DFT results

With r2SCAN+rVV10 with HSE06 band edges, we obtain for a La dopant on a Ba site (LaBa) in CaBa$_{2}$Te$_{3}$ in P-3m1, #164 an unpaired electron number in the q = +1 state of 0.00 and an unpaired electron number in the q = 0 state of 1.

With r2SCAN with HSE06 band edges, we obtain for interstitial Cu in rhombohedral BaTiO3 in R3m (remark: further charges may be stable) an unpaired electron number in the q = +3 state of 0.00, an unpaired electron number in the q = +2 state of 1 and an unpaired electron number in the q = +1 state of 0.00.

With r2SCAN with HSE06 band edges, we obtain for a N dopant on an O site (NO) in LaSb$_{3}$O$_{9}$ in Cmcm, #63 (site 8f at 0 0.16 0.62) an unpaired electron number in the q = 0 state of 1 and an unpaired electron number in the q = -1 state of 0.00.

Calculations on a Si monovacancy (VSi) in Li$_{2}$Rb$_{2}$SiO$_{4}$ in P-1, #2 with r2SCAN with HSE06 band edges (remark: further charges may be stable) yield an unpaired electron number in the q = +2 state of 0.00, an unpaired electron number in the q = +1 state of 1, an unpaired electron number in the q = 0 state of 0.00, an unpaired electron number in the q = -1 state of 1, an unpaired electron number in the q = -2 state of 0.00 and an unpaired electron number in the q = -3 state of 1.

Calculations on a N dopant on a S site (NS) in Ge$_{4}$Se$_{3}$S in P-1, #2 with r2SCAN+rVV10 with HSE06 band edges (remark: further charges may be stable) yield an unpaired electron number in the q = 0 state of 1 and an unpaired electron number in the q = -1 state of 0.00.

With r2SCAN with HSE06 band edges, we obtain for a F dopant on an O site (FO) in Ta$_{2}$MgO$_{6}$ in Pbcn, #60 (site 8d at 0.08 0.12 0.59) an unpaired electron number in the q = +1 state of 0.00, an unpaired electron number in the q = 0 state of 1 and an unpaired electron number in the q = -1 state of 0.00.

Calculations on interstitial Sc (Sc$_{\mathrm{i}}$) in Sc$_{2}$SrF$_{8}$ in C2/m, #12 with r2SCAN with HSE06 band edges yield an unpaired electron number in the q = +3 state of 0.00 and an unpaired electron number in the q = +2 state of 1.

With r2SCAN with HSE06 band edges, we obtain for a Co dopant on a Zn site (CoZn) in nowackiite (Zn$_{3}$Cu$_{6}$As$_{4}$S$_{12}$) (remark: further charges may be stable) an unpaired electron number in the q = 0 state of 3 and an unpaired electron number in the q = -1 state of 2.

Calculations on an O monovacancy (VO) in BiY$_{3}$O$_{3}$ in C2/m, #12 (site 4i at 0.34 0 0.99) with r2SCAN with HSE06 band edges (remark: further charges may be stable) yield an unpaired electron number in the q = 0 state of 0.00, an unpaired electron number in the q = -1 state of 1 and an unpaired electron number in the q = -2 state of 0.00.

Calculations on a C dopant on an O site (CO) in Pb$_{2}$O$_{3}$ in P2$_{1}$/c, #14 (site 4e at 0.06 0.07 0.36) with r2SCAN with HSE06 band edges (remark: further charges may be stable) yield an unpaired electron number in the q = +4 state of 0.00, an unpaired electron number in the q = +3 state of 1, an unpaired electron number in the q = +2 state of 0.00, an unpaired electron number in the q = 0 state of 0.00, an unpaired electron number in the q = -1 state of 1 and an unpaired electron number in the q = -2 state of 0.00.

Calculations on the Si interstitial (Si$_{\mathrm{i}}$) in B-Ta$_{2}$O$_{5}$ with r2SCAN with HSE06 band edges (remark: further charges may be stable) yield an unpaired electron number in the q = +4 state of 0.00 and an unpaired electron number in the q = +3 state of 1.

With r2SCAN with HSE06 band edges, we obtain for interstitial Cu (Cu$_{\mathrm{i}}$) in delafossite ScCuO$_{2}$ in R-3m, #166 an unpaired electron number in the q = +1 state of 0.00, an unpaired electron number in the q = 0 state of 1 and an unpaired electron number in the q = -1 state of 0.00.

With r2SCAN+rVV10 with HSE06 band edges, we obtain for Al vacancy in InAlTe3 in Cc an unpaired electron number in the q = +1 state of 0.00, an unpaired electron number in the q = 0 state of 1, an unpaired electron number in the q = -1 state of 0.00, an unpaired electron number in the q = -2 state of 1 and an unpaired electron number in the q = -3 state of 0.00.

With r2SCAN with HSE06 band edges, we obtain for a S monovacancy (VS) in TbSF in P4/nmm, #129 (remark: further charges may be stable) an unpaired electron number in the q = +2 state of 0.00 and an unpaired electron number in the q = +1 state of 1.

With r2SCAN with HSE06 band edges, we obtain for a Co dopant on a Cu site (CoCu) in CuLaS$_{2}$ in P2$_{1}$/c, #14 an unpaired electron number in the q = +1 state of 3, an unpaired electron number in the q = 0 state of 2 and an unpaired electron number in the q = -1 state of 1.

With r2SCAN+rVV10 with HSE06 band edges, we obtain for interstitial Mo in WMoSe4 in P-6m2 (remark: further charges may be stable) an unpaired electron number in the q = +3 state of 3, an unpaired electron number in the q = +1 state of 1 and an unpaired electron number in the q = 0 state of 0.00.

Calculations on a La dopant on a Sr site (LaSr) in Sr$_{2}$TiO$_{9}$P$_{2}$ in Cc, #9 (site 4a at 0 0.38 0.5) with r2SCAN with HSE06 band edges (remark: further charges may be stable) yield an unpaired electron number in the q = +1 state of 0.00 and an unpaired electron number in the q = 0 state of 1.

With r2SCAN+rVV10 with HSE06 band edges, we obtain for interstitial Au (Au$_{\mathrm{i}}$) in NbAu$_{3}$Te$_{4}$ in P-43m, #215 (remark: further charges may be stable) an unpaired electron number in the q = +1 state of 0.00 and an unpaired electron number in the q = 0 state of 1.

With r2SCAN+rVV10 with HSE06 band edges, we obtain for a Sn monovacancy (VSn) in SnS$_{2}$ in R-3m, #166 (site 6c at 0 0 0.44) an unpaired electron number in the q = +4 state of 0.00, an unpaired electron number in the q = +2 state of 0.00, an unpaired electron number in the q = +1 state of 1, an unpaired electron number in the q = 0 state of 0.00 and an unpaired electron number in the q = -4 state of 0.00.

Calculations on Te on Zn's site in ZnBeTe2 in Pmn21 with r2SCAN+rVV10 with HSE06 band edges yield an unpaired electron number in the q = +2 state of 0.00, an unpaired electron number in the q = +1 state of 1, an unpaired electron number in the q = 0 state of 0.00, an unpaired electron number in the q = -1 state of 1 and an unpaired electron number in the q = -2 state of 0.00.

Calculations on N vacancy in Sr2O(CN2) in R-3m with r2SCAN with HSE06 band edges (remark: further charges may be stable) yield an unpaired electron number in the q = +1 state of 0.00, an unpaired electron number in the q = 0 state of 1, an unpaired electron number in the q = -1 state of 0.00 and an unpaired electron number in the q = -3 state of 0.00.

With r2SCAN+rVV10 with HSE06 band edges, we obtain for a Sb dopant on a B site (SbB) in h-BN an unpaired electron number in the q = +2 state of 0.00, an unpaired electron number in the q = +1 state of 1, an unpaired electron number in the q = 0 state of 0.00 and an unpaired electron number in the q = -2 state of 0.00.

Calculations on a Ni dopant on a Hf site (NiHf) in HfAgKTe$_{2}$Se in P2$_{1}$/m, #11 with r2SCAN+rVV10 with HSE06 band edges (remark: further charges may be stable) yield an unpaired electron number in the q = -1 state of 3 and an unpaired electron number in the q = -2 state of 2.

With r2SCAN with HSE06 band edges, we obtain for a Mg dopant on a Sc site (MgSc) in Sc$_{2}$C$_{3}$N$_{6}$ in R-3c, #167 (remark: further charges may be stable) an unpaired electron number in the q = 0 state of 1 and an unpaired electron number in the q = -1 state of 0.00.

With r2SCAN+rVV10 with HSE06 band edges, we obtain for a Fe dopant on a Mg site (FeMg) in MgCu$_{2}$SiTe$_{4}$ in I-42m, #121 (remark: further charges may be stable) an unpaired electron number in the q = 0 state of 4 and an unpaired electron number in the q = -1 state of 3.

With r2SCAN with HSE06 band edges, we obtain for Mg on Ga's site in MgGa4O7 in C2/c (site 8f at 0.12 0.44 0.71) an unpaired electron number in the q = +1 state of 0.00, an unpaired electron number in the q = 0 state of 1 and an unpaired electron number in the q = -1 state of 0.00.

With r2SCAN with HSE06 band edges, we obtain for Ti on Nb's site in Ca2LaNbO6 in R3 an unpaired electron number in the q = +2 state of 1, an unpaired electron number in the q = +1 state of 0.00, an unpaired electron number in the q = 0 state of 1 and an unpaired electron number in the q = -1 state of 0.00.

With r2SCAN+rVV10 with HSE06 band edges, we obtain for a Cr dopant on a Pt site (CrPt) in PtS$_{2}$ in R-3m, #166 (remark: further charges may be stable) an unpaired electron number in the q = +1 state of 1 and an unpaired electron number in the q = -1 state of 3.

Calculations on a H monovacancy (VH) in RuYNaH$_{6}$ in F-43m, #216 with r2SCAN with HSE06 band edges yield an unpaired electron number in the q = +1 state of 0.00, an unpaired electron number in the q = 0 state of 1 and an unpaired electron number in the q = -1 state of 0.00.

Calculations on C on P's site in MgSnAsP in I212121 with r2SCAN+rVV10 with HSE06 band edges yield an unpaired electron number in the q = 0 state of 1 and an unpaired electron number in the q = -1 state of 0.00.

Calculations on a Sn dopant on an In site (SnIn) in InTm$_{2}$Na$_{3}$Se$_{6}$ in C2/m, #12 with r2SCAN+rVV10 with HSE06 band edges yield an unpaired electron number in the q = +1 state of 0.00, an unpaired electron number in the q = 0 state of 1 and an unpaired electron number in the q = -1 state of 0.00.

Calculations on a fluorine vacancy in BaSrCu2Se2F2 in P4mm, tetragonal with r2SCAN with HSE06 band edges yield an unpaired electron number in the q = +1 state of 0.00 and an unpaired electron number in the q = 0 state of 1.